Calculated properties

compound	space group	case	functional	result
La3ScGa2	Ibam	-	r2SCAN	mean Bader charge (La) 0.97 e; mean Bader charge (Sc) 1.16 e; mean Bader charge (Ga) -2.03 e
MgPdPt2O6	Cmmm	interstitial O, host decomposition products as atomic reservoirs	r²SCAN with HSE06 band edges	formation energy with Fermi level at valence band top (charge +1) 2.47 eV; formation energy with Fermi level at valence band top (charge 0) 2.91 eV; formation energy with Fermi level at valence band top (charge -1) 6.03 eV; formation energy with Fermi level at valence band top (charge -2) 7.88 eV